crystal & symmetry & method & result \\
\hline
KNa4Ca4(AsO4)4F & P1, no. 1 & r2SCAN meta-GGA & volume 13.4 Å³ per atom \\
V5Cr & Cmmm, no. 65 & r2SCAN meta-GGA & wavelength (dip in reflectance) 620 nm; reflectance (dip in reflectance) 53 % \\